Simulation summary

TaNb7N4 (space group P3m1) / DFT (PBEsol) / unit cell volume: 160.9 Å³ / number of atoms in the cell: 12 / volume per atom: 13.41 Å³
rhombohedral SbSeTeY (space group R3m) / DFT (PBE) / unit cell volume (hexagonal axes): 364.6 Å³ / number of formula units Z: 3
tetragonal AuGeZr4 (space group P4/mcc) / DFT (r2SCAN) / unit cell volume: 248.1 Å³ / number of atoms in the cell: 12
monoclinic O9Pb3SnTiZr (space group Cm) / DFT (r2SCAN) / unit cell volume: 411.7 Å³ / number of formula units Z: 2
rhombohedral Ti2W5 (space group R-3m) / DFT (r2SCAN) / unit cell volume (hexagonal axes, 21 atoms): 333.3 Å³
monoclinic K3O6RhSr2 (space group C2/m) / DFT (r2SCAN) / unit cell volume: 384.5 Å³ / number of formula units Z: 2
cubic OPbYb3 (space group Pm-3m) / DFT (r2SCAN) / unit cell volume: 109.8 Å³ / number of formula units Z: 1
Sr2CaLaIr (space group P4/mmm) / HISS / unit cell volume (5 atoms): 204.3 Å³
monoclinic Cd4Hg2S3Se2Te (space group Cm) / DFT (r2SCAN) / unit cell volume: 678.0 Å³ / number of atoms in the cell: 24
InGa2Al3P6 (space group P31m) / DFT (r2SCAN) / unit cell volume (12 atoms): 254.8 Å³ / volume per atom: 21.23 Å³
MgCd2O3 (space group P-3m1) / MACE-MPA-0 (machine-learned potential) / unit cell volume: 73.56 Å³ / number of atoms in the cell: 6
rhombohedral Hf2MoV3 (space group R-3m) / DFT (r2SCAN) / unit cell volume (hexagonal axes, 18 atoms): 298.4 Å³
triclinic CaLa3Pt2Si2 (space group P1) / DFT (PBEsol) / unit cell volume: 392.4 Å³ / number of atoms in the cell: 16
orthorhombic Cl4CuRb2 (space group Cmce) / optB88-vdW / unit cell volume (Z = 4): 785.4 Å³
monoclinic Al2In3N3P2 (space group Cm) / DFT (PBEsol) / unit cell volume: 331.6 Å³ / number of formula units Z: 2
hexagonal MoSe2 (space group P-6m2) / r2SCAN+D4 / unit cell volume: 69.03 Å³ / number of formula units Z: 1 / volume per atom: 23.01 Å³
trigonal AgLiSn2 (space group P-3m1) / MACE-MPA-0 (machine-learned potential) / unit cell volume: 94.49 Å³ / number of atoms in the cell: 4
CSi7 (space group Cm) / DFT (PBEsol) / unit cell volume: 275.2 Å³ / number of atoms in the cell: 16
tetragonal Fe3Gd4ReSi4 (space group I-42m) / PET-OMat-S (machine-learned potential) / unit cell volume (24 atoms): 454.3 Å³
tetragonal MgSe (space group P42/mnm) / PET-MAD-S 1.6+D3(BJ) (machine-learned potential) / unit cell volume: 216.3 Å³ / number of atoms in the cell: 8 / volume per atom: 27.03 Å³
hexagonal Co7Sn4 (space group P-6m2) / DFT (PBE) / unit cell volume: 161.9 Å³ / number of formula units Z: 1
B8 AlAs / DFT-LDA / unit cell volume: 70.73 Å³ / number of formula units Z: 2
orthorhombic Ga4InP3Sb2 (space group Imm2) / SevenNet-0 (machine-learned potential) / unit cell volume (20 atoms): 500.5 Å³
IrNi4Zn5 (space group P4/mmm) / MACE-MPA-0 (machine-learned potential) / unit cell volume (Z = 1): 124.9 Å³
monoclinic Ga2SSe (space group Cm) / PET-OMat-S+D3(BJ) (machine-learned potential) / unit cell volume: 181.7 Å³ / number of formula units Z: 2 / volume per atom: 22.71 Å³
orthorhombic Ag2Cu3Pd4 (space group Immm) / DFT (PBEsol) / unit cell volume (Z = 2): 252.5 Å³
orthorhombic Nb5PbTa3 (space group Imm2) / DFT (PBEsol) / unit cell volume (Z = 2): 329.1 Å³ / volume per atom: 18.28 Å³
orthorhombic GeSi2Sn (space group Pmm2) / PET-OMAD-S (machine-learned potential) / unit cell volume: 95.49 Å³ / number of formula units Z: 1 / volume per atom: 23.87 Å³
orthorhombic AgMo (space group Cmmm) / LAK / unit cell volume: 69.55 Å³ / number of atoms in the cell: 4
InGaN2 (space group P-4m2) / DFT (PBE) / unit cell volume: 55.25 Å³ / number of atoms in the cell: 4 / volume per atom: 13.81 Å³
orthorhombic C2La (space group Fmmm) / HISS+SOC / unit cell volume (12 atoms): 203.7 Å³ / volume per atom: 16.97 Å³
Rb3TaNb2O9 (space group Cm) / MACE-MPA-0+D3(BJ) (machine-learned potential) / unit cell volume (30 atoms): 413.8 Å³